IrSbXeF12 in Cc was studied in r²SCAN+rVV10 shifted to the HSE06 gap, where its computed onset energy in excess of the band gap Eg equals 0.87 eV, its direct absorption onset at α = 10 μm⁻¹ equals 3.85 eV, its direct contribution to the absorption coefficient at 589 nm equals 0.00 per μm and its ideal solar cell efficiency for a 0.5 μm thick absorber with direct absorption only equals 2.0 %.
Within r²SCAN+U shifted to the HSE06 gap, vanadium oxide (V5O12) in P1 is found to have a computed onset energy in excess of the band gap Eg of 0.14 eV, a direct absorption onset at α = 10 μm⁻¹ of 2.64 eV, a direct contribution to the absorption coefficient at 589 nm of 0.00 per μm and an ideal solar cell efficiency for a 0.5 μm thick absorber with direct absorption only of 14.8 %.
sodium calcium cerium telluride (Na2CaCeTe4) in P2/m was studied in r²SCAN+rVV10 shifted to the HSE06 gap, where its computed onset energy in excess of the band gap Eg equals 0.42 eV, its direct absorption onset at α = 10 μm⁻¹ equals 1.98 eV, its direct contribution to the absorption coefficient at 589 nm equals 23 per μm and its ideal solar cell efficiency for a 0.5 μm thick absorber with direct absorption only equals 21.2 %.
Within r²SCAN shifted to the HSE06 gap, iron sulfide (FeS2) in C2/m is found to have a computed onset energy in excess of the band gap Eg of 0.83 eV, a direct absorption onset at α = 10 μm⁻¹ of 2.81 eV, a direct contribution to the absorption coefficient at 589 nm of 0.00 per μm and an ideal solar cell efficiency for a 0.5 μm thick absorber with direct absorption only of 6.4 %.
potassium silver hafnium sulfide (K3AgHf3S8) in R-3m was studied in r²SCAN shifted to the HSE06 gap, where its computed onset energy in excess of the band gap Eg equals 0.10 eV, its direct absorption onset at α = 10 μm⁻¹ equals 2.57 eV, its direct contribution to the absorption coefficient at 589 nm equals 2.9 per μm and its ideal solar cell efficiency for a 0.5 μm thick absorber with direct absorption only equals 23.4 %.
Within r²SCAN+rVV10 shifted to the HSE06 gap, potassium rhodium ruthenium chloride (KRhRuCl6) in P312 is found to have a computed onset energy in excess of the band gap Eg of 0.07 eV, a direct absorption onset at α = 10 μm⁻¹ of 2.11 eV, a direct contribution to the absorption coefficient at 589 nm of 7.5 per μm and an ideal solar cell efficiency for a 0.5 μm thick absorber with direct absorption only of 11.4 %.
Within r²SCAN+rVV10 shifted to the HSE06 gap, strontium silver nitride (Sr2AgN) in R-3m is found to have a computed onset energy in excess of the band gap Eg of 0.65 eV, a direct absorption onset at α = 10 μm⁻¹ of 1.12 eV and an ideal solar cell efficiency for a 0.5 μm thick absorber with direct absorption only of 3.2 %.
orthorhombic CaVO3 was studied in r²SCAN+U shifted to the HSE06 gap, where its computed onset energy in excess of the band gap Eg equals 0.22 eV, its direct absorption onset at α = 10 μm⁻¹ equals 2.54 eV, its direct contribution to the absorption coefficient at 589 nm equals 8.3 per μm and its ideal solar cell efficiency for a 0.5 μm thick absorber with direct absorption only equals 20.9 %.
Within r²SCAN shifted to the HSE06 gap, radium ruthenium oxide (RaRu2O6) in P-31m is found to have a computed onset energy in excess of the band gap Eg of 0.16 eV, a direct absorption onset at α = 10 μm⁻¹ of 2.72 eV, a direct contribution to the absorption coefficient at 589 nm of 0.00 per μm and an ideal solar cell efficiency for a 0.5 μm thick absorber with direct absorption only of 14.4 %.
Within r²SCAN shifted to the HSE06 gap, intermetallic RbKGa3 in I4/mmm is found to have a computed onset energy in excess of the band gap Eg of 0.37 eV, a direct absorption onset at α = 10 μm⁻¹ of 1.37 eV, a direct contribution to the absorption coefficient at 589 nm of 54 per μm and an ideal solar cell efficiency for a 0.5 μm thick absorber with direct absorption only of 14.4 %.
YAu2(SO4)4 in C2/m was studied in r²SCAN shifted to the HSE06 gap, where its computed onset energy in excess of the band gap Eg equals 0.12 eV, its direct absorption onset at α = 10 μm⁻¹ equals 4.01 eV, its direct contribution to the absorption coefficient at 589 nm equals 1.3 per μm and its ideal solar cell efficiency for a 0.5 μm thick absorber with direct absorption only equals 4.2 %.
Within r²SCAN+rVV10 shifted to the HSE06 gap, cesium scandium neptunium selenide (Cs3ScNp2Se6) in C2/m is found to have a computed onset energy in excess of the band gap Eg of 0.25 eV, a direct absorption onset at α = 10 μm⁻¹ of 2.05 eV, a direct contribution to the absorption coefficient at 589 nm of 12 per μm and an ideal solar cell efficiency for a 0.5 μm thick absorber with direct absorption only of 23.9 %.
Within r²SCAN shifted to the HSE06 gap, calcium copper nitride (CaCuN) in Cmcm is found to have a computed onset energy in excess of the band gap Eg of 0.11 eV, a direct absorption onset at α = 10 μm⁻¹ of 1.50 eV and an ideal solar cell efficiency for a 0.5 μm thick absorber with direct absorption only of 29.4 %.
C10H9I3N2 in P-1 was studied in r²SCAN+rVV10 shifted to the HSE06 gap, where its computed onset energy in excess of the band gap Eg equals 0.16 eV, its direct absorption onset at α = 10 μm⁻¹ equals 2.39 eV, its direct contribution to the absorption coefficient at 589 nm equals 0.00 per μm and its ideal solar cell efficiency for a 0.5 μm thick absorber with direct absorption only equals 16.1 %.
lithium hafnium nitride (LiHf2N3) in Cmcm was studied in r²SCAN shifted to the HSE06 gap, where its computed onset energy in excess of the band gap Eg equals 0.03 eV, its direct absorption onset at α = 10 μm⁻¹ equals 3.88 eV, its direct contribution to the absorption coefficient at 589 nm equals 6.9 per μm and its ideal solar cell efficiency for a 0.5 μm thick absorber with direct absorption only equals 29.8 %.
cesium rubidium titanium bromide (Cs2RbTiBr6) in Pmmn was studied in r²SCAN+U+rVV10 shifted to the HSE06 gap, where its computed onset energy in excess of the band gap Eg equals 0.31 eV, its direct absorption onset at α = 10 μm⁻¹ equals 4.25 eV, its direct contribution to the absorption coefficient at 589 nm equals 0.00 per μm and its ideal solar cell efficiency for a 0.5 μm thick absorber with direct absorption only equals 1.2 %.